First-principles data

Task: estimate the r2SCAN meta-GGA result for CuSiSbS (R3m).
Answer: frequency of the lowest Γ-point optical mode (negative values denote imaginary frequencies) 64.01 cm-1, coefficient of linear expansion at 300 K averaged over the three principal axes 9.650 10⁻⁶/K, basal-plane linear expansion coefficient α_⊥ at 300 K 9.933 10⁻⁶/K, linear thermal expansivity along c at 300 K 9.083 10⁻⁶/K, heat-capacity-weighted average of the mode Grüneisen parameters at 300 K 1.195 and C_P(T = 300 K) 90.68 J/(mol K)

Q: What does r2SCAN meta-GGA give for Fe3HfSi2 (C2/m)?
A: The convex hull distance ΔE_hull is 54 meV per atom, the E_coh is 5.36 eV atom⁻¹, the total density of states (TDOS) at E_F is 0.38 per eV per atom, the bare Sommerfeld coefficient is 5.34 mJ/(mol K²), the theoretical density is 8.25 g/cm3 and the DFT+SOC formation energy is -0.412 eV atom⁻¹.

Q: What does r2SCAN meta-GGA give for VNiB (Cmcm)?
A: The convex hull distance ΔE_hull is 43 meV per atom, the E_coh is 5.75 eV atom⁻¹, the total density of states (TDOS) at E_F is 0.61 per eV per atom, the bare Sommerfeld coefficient is 4.32 mJ/(mol K²) and the theoretical density is 7.04 g/cm3.

Q: What does r2SCAN+rVV10 give for TiAg3S4 (P-43m)?
A: The convex hull distance ΔE_hull is 116 meV per atom, the E_coh is 3.86 eV atom⁻¹, the total density of states (TDOS) at E_F is 0.54 per eV per atom, the bare Sommerfeld coefficient is 10.24 mJ/(mol K²) and the theoretical density is 3.90 g/cm3.